Simulation summary

Calculations on AlGaN2 (P4/mmm) (under uniaxial strain of -3% in the [001] direction) with HSE06@PBE yield a calculated energy gap of 2.51 eV.

With optB86b-vdW, we obtain for BiO4Tl5 (C2/m) a calculated energy gap of 0.00 eV.

Calculations on Br3CsTl (Fm-3m) with HSEsol yield a calculated energy gap of 0.89 eV.

Calculations on Ba2CuO2Cl (R-3m) (+0.5% uniaxial strain along [0001]) with DFT-HSE06 yield a calculated energy gap of 3.95 eV.